Simulation summary

CaO3 (Pmm2) was studied in DFT (PBEsol), where its volume of the conventional unit cell (4 atoms) equals 42.73 Å³ and its volume per atom equals 10.68 Å³.

Ti3Ni3GeSi2 (P-62m) was studied in optB86b-vdW, where its volume of the conventional unit cell (9 atoms) equals 120.1 Å³.

Within GFN1-xTB (tight binding), SiGe (P-3m1) is found to have a volume of the conventional unit cell of 185.5 Å³ and a number of formula units Z of 4.

Nb2Ga2GeSi (Pm) was studied in DFT (r2SCAN), where its volume of the conventional unit cell equals 380.2 Å³ and its number of formula units Z equals 4.

GeB2O5 (P21/c) was studied in hybrid DFT (HSE06), where its volume of the conventional unit cell equals 292.8 Å³, its number of formula units Z equals 4 and its volume per atom equals 9.150 Å³.

Within DFT (PBE), RuCo2PtSi8 (R3m) is found to have a volume of the conventional unit cell (hexagonal axes, 36 atoms) of 512.4 Å³.

Within DFT (r2SCAN), MgAgInSe2S (Cm) is found to have a volume of the conventional unit cell of 314.1 Å³ and a number of formula units Z of 2.

CaCd7O8 (P-6m2) was studied in DFT (r2SCAN), where its volume of the conventional unit cell equals 246.9 Å³ and its number of atoms in the cell equals 16.

CoNi5Cu2 (I4/mmm) was studied in DFT (r2SCAN), where its volume of the conventional unit cell equals 172.6 Å³, its number of atoms in the cell equals 16 and its volume per atom equals 10.79 Å³.

Within DFT (r2SCAN), ScCo2B2 (I4/mmm) is found to have a volume of the conventional unit cell of 101.0 Å³, a number of formula units Z of 2 and a volume per atom of 10.10 Å³.

TaNbPt10 (C2/m) was studied in hybrid DFT (HSE06), where its volume of the conventional unit cell equals 369.9 Å³, its number of formula units Z equals 2 and its volume per atom equals 15.41 Å³.

Within PET-OMAD-S (machine-learned potential), SrCa2P2 (P-3m1) is found to have a volume of the conventional unit cell (5 atoms) of 138.3 Å³ and a volume per atom of 27.67 Å³.

Within PET-OMAD-S (machine-learned potential), Cd2SnPbBi4 (I-4) is found to have a volume of the conventional unit cell of 611.2 Å³, a number of formula units Z of 2 and a volume per atom of 38.20 Å³.

Within DFT (PBEsol), Ag7Ga (Fmmm) is found to have a volume of the conventional unit cell of 528.6 Å³, a number of formula units Z of 4 and a volume per atom of 16.52 Å³.

Within DFT (r2SCAN), TlLuTa2O8 (C2) is found to have a volume of the conventional unit cell (Z = 2) of 290.6 Å³.

Within DFT-LDA, Ca2CdTe3 (Immm) is found to have a volume of the conventional unit cell of 345.1 Å³ and a number of atoms in the cell of 12.

Within PET-MAD-S 1.6 (machine-learned potential), CdPb2Sn3Te5S (P1) is found to have a volume of the conventional unit cell of 385.1 Å³ and a number of atoms in the cell of 12.

FePtCu2 (I-4m2) was studied in DFT (r2SCAN), where its volume of the conventional unit cell (8 atoms) equals 102.3 Å³.

CSi5 (P3m1) was studied in DFT (r2SCAN), where its volume of the conventional unit cell equals 100.6 Å³ and its number of atoms in the cell equals 6.

Within DFT (r2SCAN), CaZnGe (P63/mmc) is found to have a volume of the conventional unit cell (Z = 2) of 129.7 Å³.

Within PET-OMat-S (machine-learned potential), Fe2CoNi (P4/mmm) is found to have a volume of the conventional unit cell of 45.79 Å³ and a number of atoms in the cell of 4.

Within PET-OMAD-S (machine-learned potential), Au2AgSn4 (R-3m) is found to have a volume of the conventional unit cell (hexagonal axes) of 492.2 Å³ and a number of atoms in the cell of 21.

IrPd2 (I4/mmm) was studied in DFT (PBEsol), where its volume of the conventional unit cell equals 86.10 Å³, its number of atoms in the cell equals 6 and its volume per atom equals 14.35 Å³.

Within MACE-MPA-0+D3(BJ) (machine-learned potential), KHfO3 (C2/m) is found to have a volume of the conventional unit cell (Z = 4) of 286.3 Å³.